Q: What does r²SCAN give for LaRhSb [Pnma]?
A: The magnetic moment is 0.00 μB/formula unit.

Task: estimate the r2SCAN+rVV10 result for Cu7Si [Fm-3m, no. 225].
Answer: magnetic moment 0.00 μB per formula unit

Q: What does r2SCAN+rVV10 give for Y4SiC2 [Cmcm, no. 63] (remark: the magnetic order is undecided)?
A: The net magnetic moment is 0.41 μB/formula unit.

Task: estimate the r2SCAN+rVV10 result for Y2P [P-3m1, no. 164].
Answer: magnetic moment per formula unit 0.00 μB

Task: estimate the r²SCAN result for Na4Cu2Te2S [Cmcm, no. 63].
Answer: total magnetic moment 0.00 μB/formula unit

Q: What does r2SCAN+rVV10 give for Nb3SeS3 [P63/m]?
A: The net magnetic moment is 0.00 μB per formula unit.

Task: estimate the vdW-DF3-opt2 result for NbSCl [Pmmn].
Answer: magnetic moment per formula unit 0.00 μB

Task: estimate the r2SCAN+rVV10 result for PtO(SeO4) [P21/c, no. 14].
Answer: net magnetic moment 0.00 μB/formula unit

Task: estimate the r²SCAN result for La9In3C2 [P-3m1] (remark: the magnetic order is undecided).
Answer: magnetic moment 1.3 μB/formula unit

Q: What does r2SCAN+U+rVV10 give for RbAgMnCl5 [C2/c, no. 15]?
A: The net magnetic moment is 0.00 μB per formula unit.

Q: What does TPSS give for VFe2Be [Fm-3m, no. 225]?
A: The magnetic moment is 0.87 μB/formula unit.

Task: estimate the SCAN result for C15 Laves phase CeIr2.
Answer: magnetic moment per formula unit 0.44 μB

Task: estimate the HSE result for NiAl2SiO6 [R3] (remark: the magnetic order is undecided).
Answer: magnetic moment 2.0 μB/formula unit

Task: estimate the GGA-PBE result for silver selenide [P-4m2, no. 115].
Answer: net moment 0.00 μB/formula unit

Task: estimate the r²SCAN result for LaNi4Ag [P-6m2].
Answer: total magnetic moment per formula unit 1.13 μB

Q: What does r2SCAN+U give for Na2NiFeO4 [C2/m] (remark: the magnetic order is undecided)?
A: The total magnetic moment is 6.0 μB per formula unit.

Task: estimate the HSE result for lithium metatitanate [C2/m, no. 12].
Answer: net magnetic moment 0.00 μB/formula unit

Task: estimate the HSE result for silver tetrabromoaluminate [P-42c, no. 112].
Answer: net magnetic moment 0.00 μB/formula unit

Q: What does r²SCAN give for Hf3ZrO6 [Cmm2, no. 35]?
A: The net moment per formula unit is 0.00 μB.

Q: What does r²SCAN give for SrAgNbO4 [P1, no. 1]?
A: The total magnetic moment per formula unit is 0.00 μB.

Task: estimate the PBEsol+SOC result for Ti4NbCo3 [P4/mmm, no. 123] (remark: another spin order may be lower).
Answer: total spin moment 1.93 μB/formula unit

Q: What does r²SCAN give for BaMg3GeN4 [P-1, no. 2]?
A: The net moment per formula unit is 0.00 μB.

Task: estimate the r²SCAN result for wurtzite manganese(II) oxide.
Answer: net magnetic moment per formula unit 0.00 μB

Task: estimate the r²SCAN result for Rb5Fe2VO6 [I-42d, no. 122] (remark: another spin order may be lower).
Answer: net magnetic moment per formula unit 6.01 μB

Task: estimate the optB88-vdW result for CoNi3Fe2 [P2/m, no. 10] (remark: another spin order may be lower).
Answer: total spin moment 8.57 μB/formula unit

Q: What does GGA-PBEsol give for CsCl-type CaTl [Pm-3m, no. 221]?
A: The magnetic moment is 0.00 μB/formula unit.

Task: estimate the r²SCAN result for Fe7Ni2 [P-3m1, no. 164].
Answer: magnetic moment 21.37 μB per formula unit

Q: What does r2SCAN+rVV10 give for KH4ClF4 [I-42m, no. 121]?
A: The magnetic moment is 0.00 μB/formula unit.

Task: estimate the revPBE result for CoPt2Cu [Pmmm, no. 47].
Answer: net moment 2.59 μB/formula unit

Q: What does HSE give for Cs2CaGe4 [R3]?
A: The magnetic moment per formula unit is 0.00 μB.

Task: estimate the r²SCAN result for MnRuNiGa [I-4m2, no. 119] (remark: another spin order may be lower).
Answer: net moment 4.11 μB/formula unit

Task: estimate the r²SCAN result for Nd2PdPb [C2/c] (remark: 4f moments left out).
Answer: total magnetic moment per formula unit 0.00 μB